DFT results

Zr2Nb7Pb [R-3m] was studied in linear response in r2SCAN, where its λ equals 1.17.